DFT results

[r2SCAN] YbPt2 (space group Fd-3m): V_zz(Yb) = 0.00 ×10²¹ V/m²
[r2SCAN] tetragonal Ca2Rh4Sn3Sb (space group P-4m2): V_zz(Ca) = 0.52 ×10²¹ V/m², Ca quadrupolar asymmetry parameter η_Q = 0.68, Ca quadrupolar coupling constant C_Q (absolute value) = 0.517 MHz, Ca NQR frequency ν_NQR (highest line) = 0.105 MHz, V_zz(Sb) = -13.2 ×10²¹ V/m², Sb quadrupolar asymmetry parameter η_Q = 0.00
[r2SCAN] tetragonal CrFe2Rh9 (space group P4/mmm): V_zz(Cr) = -0.32 ×10²¹ V/m², Cr quadrupolar asymmetry parameter η_Q = 0.00, Cr quadrupolar coupling constant C_Q (absolute value) = 1.15 MHz, Cr NQR frequency ν_NQR (highest line) = 0.575 MHz, V_zz(Fe) = -0.48 ×10²¹ V/m², Fe quadrupolar asymmetry parameter η_Q = 0.00
[r2SCAN+U] trigonal LiPbCeBr6 (space group P-31c): V_zz(Li) = -0.011 ×10²¹ V/m², Li quadrupolar asymmetry parameter η_Q = 0.00, Li quadrupolar coupling constant C_Q (absolute value) = 0.010 MHz, Li NQR frequency ν_NQR (highest line) = 0.005 MHz, V_zz(Pb) = -0.048 ×10²¹ V/m², Pb quadrupolar asymmetry parameter η_Q = 0.00
[r2SCAN] SrRu2O8 (space group C2/c): V_zz(Sr) = -7.10 ×10²¹ V/m², Sr quadrupolar asymmetry parameter η_Q = 0.23, Sr quadrupolar coupling constant C_Q (absolute value) = 52.4 MHz, Sr NQR frequency ν_NQR (highest line) = 8.70 MHz, V_zz(Ru) = 3.22 ×10²¹ V/m², Ru quadrupolar asymmetry parameter η_Q = 0.69
[r2SCAN+rVV10] monoclinic Rb2Pu3Se6 (space group C2/m): V_zz(Rb) = -4.21 ×10²¹ V/m², Rb quadrupolar asymmetry parameter η_Q = 0.00, Rb quadrupolar coupling constant C_Q (absolute value) = 13.6 MHz, Rb NQR frequency ν_NQR (highest line) = 6.79 MHz
[r2SCAN] cubic K2NaRhF6 (space group Fm-3m): V_zz(K) = 0.00 ×10²¹ V/m², V_zz(Na) = 0.00 ×10²¹ V/m², V_zz(Rh) = 0.00 ×10²¹ V/m², V_zz(F) = 13.7 ×10²¹ V/m², F quadrupolar asymmetry parameter η_Q = 0.00
[r2SCAN] tetragonal CaNiRh2C (space group P4/mmm): V_zz(Ca) = -0.91 ×10²¹ V/m², Ca quadrupolar asymmetry parameter η_Q = 0.00, Ca quadrupolar coupling constant C_Q (absolute value) = 0.902 MHz, Ca NQR frequency ν_NQR (highest line) = 0.193 MHz, V_zz(Ni) = 5.52 ×10²¹ V/m², Ni quadrupolar asymmetry parameter η_Q = 0.00
[r2SCAN] Cr3IrN (space group Pm-3m): V_zz(Cr) = -4.53 ×10²¹ V/m², Cr quadrupolar asymmetry parameter η_Q = 0.00, Cr quadrupolar coupling constant C_Q (absolute value) = 16.4 MHz, Cr NQR frequency ν_NQR (highest line) = 8.21 MHz, V_zz(N) = -1.19 ×10²¹ V/m², N quadrupolar asymmetry parameter η_Q = 0.00
[r2SCAN] monoclinic BaPt(AsO4)2 (space group C2/m): V_zz(Ba) = -16.3 ×10²¹ V/m², Ba quadrupolar asymmetry parameter η_Q = 0.08, Ba quadrupolar coupling constant C_Q (absolute value) = 93.0 MHz, Ba NQR frequency ν_NQR (highest line) = 46.5 MHz, V_zz(As) = -7.18 ×10²¹ V/m², As quadrupolar asymmetry parameter η_Q = 0.02
[r2SCAN+rVV10] AgPdTe3 (space group P-1): V_zz(Ag) = 7.25 ×10²¹ V/m², Ag quadrupolar asymmetry parameter η_Q = 0.66, V_zz(Pd) = 1.72 ×10²¹ V/m², Pd quadrupolar asymmetry parameter η_Q = 0.61, Pd quadrupolar coupling constant C_Q (absolute value) = 27.5 MHz, Pd NQR frequency ν_NQR (highest line) = 7.76 MHz
[r2SCAN] orthorhombic Mg2RuIrP2 (space group Ibam): V_zz(Mg) = -1.95 ×10²¹ V/m², Mg quadrupolar asymmetry parameter η_Q = 0.01, Mg quadrupolar coupling constant C_Q (absolute value) = 9.37 MHz, Mg NQR frequency ν_NQR (highest line) = 2.81 MHz, Ru quadrupolar asymmetry parameter η_Q = 0.87
[r2SCAN] tetragonal Zr4MoIn3 (space group P4/mmm): V_zz(Mo) = 12.3 ×10²¹ V/m², Mo quadrupolar asymmetry parameter η_Q = 0.00, Mo quadrupolar coupling constant C_Q (absolute value) = 6.54 MHz, Mo NQR frequency ν_NQR (highest line) = 1.96 MHz
[r2SCAN] Rb2BeO2 (space group C2/m): V_zz(Be) = 1.17 ×10²¹ V/m², Be quadrupolar asymmetry parameter η_Q = 0.51, Be quadrupolar coupling constant C_Q (absolute value) = 1.50 MHz, Be NQR frequency ν_NQR (highest line) = 0.782 MHz
[r2SCAN+rVV10] Sn4Se3S (space group P2/c): V_zz(S) = -0.39 ×10²¹ V/m², S quadrupolar asymmetry parameter η_Q = 0.81, S quadrupolar coupling constant C_Q (absolute value) = 0.647 MHz, S NQR frequency ν_NQR (highest line) = 0.357 MHz
[r2SCAN] hexagonal CaRh6SiAs3 (space group P-6m2): V_zz(Ca) = -0.77 ×10²¹ V/m², Ca quadrupolar asymmetry parameter η_Q = 0.00, Ca quadrupolar coupling constant C_Q (absolute value) = 0.763 MHz, Ca NQR frequency ν_NQR (highest line) = 0.164 MHz, V_zz(Si) = -0.50 ×10²¹ V/m², Si quadrupolar asymmetry parameter η_Q = 0.00